Crystal; Space group; Functional; Result
Na₃NiH₅; Cmcm, No. 63; r2SCAN; "me* (DOS) 0.59 m₀; effective density of states for electrons at room temperature 1.1e+19 cm^-3; ΔE to next CB 1.31 eV; hole effective mass 2.3 m₀; valence-band density-of-states effective mass 3.1 m₀; effective valence band density of states (300 K) 1.4e+20 cm^-3"
C16H10O2S; P-1; r²SCAN+rVV10; "me* (DOS) 15 m₀; effective density of states for electrons at room temperature 1.4e+21 cm^-3; ΔE to next CB 0.04 eV; hole effective mass 6.4 m₀; valence-band density-of-states effective mass 7.8 m₀; effective valence band density of states (300 K) 5.5e+20 cm^-3"
Li3BaP2; C2/m; r2SCAN; "me* (DOS) 2.1 m₀; effective density of states for electrons at room temperature 7.8e+19 cm^-3; ΔE to next CB 0.86 eV; hole effective mass 0.73 m₀; valence-band density-of-states effective mass 1.6 m₀; effective valence band density of states (300 K) 5e+19 cm^-3"
Rb₃Cu₂Cl₇; Ccce, No. 68; r²SCAN+rVV10; "me* (DOS) 8.9 m₀; effective density of states for electrons at room temperature 6.7e+20 cm^-3; energy difference from the first conduction band to the next with the same spin 0.00 eV; hole effective mass 1.1 m₀; valence-band density-of-states effective mass 1.6 m₀; effective valence band density of states (300 K) 5e+19 cm^-3"
Mo₃Te₂Se₇Br₁₀; P1̄, No. 2; r²SCAN+rVV10; "me* (DOS) 4.2 m₀; effective density of states for electrons at room temperature 2.2e+20 cm^-3; ΔE to next CB 0.00 eV; hole effective mass 3.1 m₀; valence-band density-of-states effective mass 3.3 m₀; effective valence band density of states (300 K) 1.5e+20 cm^-3"
CuInSb2S5; Cmc21; r2SCAN; "me* (DOS) 0.34 m₀; effective density of states for electrons at room temperature 5.1e+18 cm^-3; ΔE to next CB 0.33 eV; hole effective mass 1.1 m₀; valence-band density-of-states effective mass 2.0 m₀; effective valence band density of states (300 K) 6.9e+19 cm^-3"
Li2B3O4F3; P212121; r2SCAN; "me* (DOS) 0.73 m₀; effective density of states for electrons at room temperature 1.6e+19 cm^-3; ΔE to next CB 0.45 eV; hole effective mass 29 m₀; valence-band density-of-states effective mass 22 m₀; effective valence band density of states (300 K) 2.6e+21 cm^-3"
CsC2O2; C2/m; r2SCAN; "me* (DOS) 9.8 m₀; effective density of states for electrons at room temperature 7.8e+20 cm^-3; ΔE to next CB 0.01 eV; hole effective mass 6.2 m₀; valence-band density-of-states effective mass 10 m₀; effective valence band density of states (300 K) 8.4e+20 cm^-3"
K₂Li₂GeO₄; P1̄, No. 2; r2SCAN; "me* (DOS) 0.48 m₀; effective density of states for electrons at room temperature 8.3e+18 cm^-3; ΔE to next CB 1.93 eV; hole effective mass 6.0 m₀; valence-band density-of-states effective mass 9.8 m₀; effective valence band density of states (300 K) 7.7e+20 cm^-3"
Sm₃SbO₇; Cmcm, No. 63; r2SCAN; "me* (DOS) 0.56 m₀; effective density of states for electrons at room temperature 1.1e+19 cm^-3; ΔE to next CB 1.40 eV; hole effective mass 1.6 m₀; valence-band density-of-states effective mass 2.1 m₀; effective valence band density of states (300 K) 7.4e+19 cm^-3"
ordered CsBr₀.₄Cl₀.₆; C2/m, No. 12; r²SCAN+rVV10; "me* (DOS) 0.42 m₀; effective density of states for electrons at room temperature 6.9e+18 cm^-3; ΔE to next CB 0.92 eV; hole effective mass 9.6 m₀; valence-band density-of-states effective mass 12 m₀; effective valence band density of states (300 K) 1.1e+21 cm^-3"
IOF3; P212121; r²SCAN+rVV10; "me* (DOS) 1.6 m₀; effective density of states for electrons at room temperature 5.2e+19 cm^-3; ΔE to next CB 0.48 eV; hole effective mass 1.7 m₀; valence-band density-of-states effective mass 2.0 m₀; effective valence band density of states (300 K) 7.2e+19 cm^-3"
Rb₄KPu₃O₁₂; Im3̄m, No. 229; r2SCAN; "me* (DOS) 1.3 m₀; effective density of states for electrons at room temperature 3.6e+19 cm^-3; energy difference from the first conduction band to the next with the same spin 0.42 eV; separation between the spin-up and spin-down conduction band minima 0.47 eV; hole effective mass 4.8 m₀; valence-band density-of-states effective mass 3.9 m₀"
SmCoO₃; Pnma, No. 62; r²SCAN+U; "me* (DOS) 3.5 m₀; effective density of states for electrons at room temperature 1.7e+20 cm^-3; ΔE to next CB 0.00 eV; hole effective mass 5.1 m₀; valence-band density-of-states effective mass 11 m₀; effective valence band density of states (300 K) 9.4e+20 cm^-3"
ordered Rb₀.₅K₀.₅O₃; C2/m, No. 12; r2SCAN; "me* (DOS) 10 m₀; effective density of states for electrons at room temperature 8.4e+20 cm^-3; energy difference from the first conduction band to the next with the same spin 0.25 eV; hole effective mass 3.9 m₀; valence-band density-of-states effective mass 9.6 m₀; effective valence band density of states (300 K) 7.5e+20 cm^-3"
C₁₀H₁₈O₆Zn; P2₁/c, No. 14; r²SCAN+rVV10; "me* (DOS) 5.8 m₀; effective density of states for electrons at room temperature 3.5e+20 cm^-3; ΔE to next CB 0.00 eV; hole effective mass 20 m₀; valence-band density-of-states effective mass 16 m₀; effective valence band density of states (300 K) 1.6e+21 cm^-3"